1. monoclinic NpCrSr2S6 (P2_1/c, No. 14), Np-237 Mossbauer data: DFT (r2SCAN) Np IS vs. NpAl2 -19 mm/s
2. monoclinic NpCdPb2O6 (P2_1/c, No. 14), Np-237 Mossbauer data: DFT (r2SCAN) Np IS vs. NpAl2 -60 mm/s
3. trigonal NpKF6 (P-31c, No. 163), Np-237 Mossbauer data: DFT (r2SCAN) Np IS vs. NpAl2 -39 mm/s
4. Rb2KNpO5 (Immm), 237Np Mössbauer spectrum: DFT (r2SCAN) Np IS vs. NpAl2 -82 mm/s, electric quadrupole interaction parameter eQV_zz for neptunium -94.35 mm/s, Vzz at the Np nucleus -48.2 ×10²¹ V/m², Np-site field-gradient asymmetry parameter 0.08